- monoclinic ZrO2 in P21/c: DFT-r2SCAN formation energy relative to the convex hull 0.0 meV/atom, crystal binding energy relative to isolated atoms 7.53 eV atom⁻¹, density 5.78 g/cm³ [measured: cohesive energy 7.562 eV per atom (monoclinic, 0 K), density 5.68 g/cm³ (α)]
- La4YN5 in I4: DFT-HSE06 calculated bandgap 1.02 eV